Simulation summary

According to r2SCAN+U, delafossite platinum cobalt oxide (at 300 kelvin) has a heat-carrier mean free path (median) of 180 nm, a median v$_{g}$ (heat carriers) of 3.5 km s⁻¹ and a median heat-carrier lifetime of 54 ps.